Calculated properties

At the r2SCAN with spin–orbit coupling level, CaSn5Se6 (calcium tin selenide) [C2/m] (remark: The undoped crystal's own electrons and holes change the coefficient by 10 μV/K or more up to 10¹⁹ per cm³ at 600 K and up to 10¹⁹ at 900 K, and the second set's often at heavier doping and lower temperature too. Those values hang on the gap, and on giving electrons and holes the same relaxation time. r2SCAN usually makes a gap too narrow. HSE06 gives these bands a gap of 0.35 eV) shows a undoped conductivity over relaxation time (300 K) of 0.0093 ×10¹⁸ per Ω m s, a undoped conductivity over relaxation time (600 K) of 0.32 ×10¹⁸ per Ω m s and a undoped conductivity over relaxation time (900 K) of 1.6 ×10¹⁸ per Ω m s.
At the HSE06 with spin–orbit coupling level, free holes in Zn6VO4(PO4)3 [P1] (remark: The holes are so heavy that they may hop rather than move in bands, which the calculation assumes) shows a highest power factor over relaxation time (300 K) of 6.9 ×10¹⁰ W/(m K² s), a highest power factor over relaxation time (600 K) of 8.7 ×10¹⁰ W/(m K² s) and a highest power factor over relaxation time (900 K) of 8.6 ×10¹⁰ W/(m K² s).
At the r2SCAN+U+rVV10 level, Cs2Li2Ni3Mn2O6(AsO4)2 (001) [P-1] shows a surface ionization energy of 4.25 eV.
According to r2SCAN with HSE06 band edges, the point defect C(O) in high-BaSi2O5 (on the 8f position with (x, y, z) = (0.24, 0.44, 0.78)) has a unpaired electrons (charge +2) of 0.00, a unpaired electrons (charge +1) of 1, a unpaired electrons (charge 0) of 2, a unpaired electrons (charge -1) of 1 and a unpaired electrons (charge -2) of 0.00.